Within r²SCAN, Ti2Fe4SnSb (R-3m, no. 166) is found to have a total magnetic moment per formula unit of 0.00 μB.

Li4NpO5 (I4/m, no. 87) was studied in r²SCAN+U, where its magnetic moment equals 0.00 μB/formula unit.

Within r²SCAN, Lu2In2Hf3O12 (P-1, no. 2) is found to have a net magnetic moment of 0.00 μB per formula unit.

K2MoOCl5 (I4mm, no. 107) was studied in LAK (remark: other calculations of this phase find no net moment), where its magnetic moment per formula unit equals 1.00 μB.

Within r²SCAN, Li2Te (Pnma, no. 62) is found to have a net magnetic moment of 0.00 μB per formula unit.

Within r²SCAN, Ti3Si2B2 (P-6m2, no. 187) is found to have a total spin moment per formula unit of 0.00 μB.

FePa(PO4)2 (P-1, no. 2) was studied in r²SCAN+U, where its total magnetic moment equals 0.00 μB per formula unit.

CsCuZnTiSe4 (P2, no. 3) was studied in HSEsol, where its total magnetic moment equals 0.00 μB/formula unit.

Cs2NiPdF6 (R3m) was studied in r²SCAN+U, where its magnetic moment equals 2.0 μB/formula unit.

Hf2Ir2Co2ZnIn (P-4m2) was studied in TASK (remark: other calculations of this phase find no net moment), where its magnetic moment equals 1.38 μB/formula unit.

Within r²SCAN, RbCr3As3 (P21/m, no. 11) is found to have a magnetic moment per formula unit of 2.40 μB.

K3Fe8F24 (Cmmm, no. 65) was studied in r²SCAN+U+rVV10 (remark: the magnetic order is undecided), where its magnetic moment per formula unit equals 0.00 μB.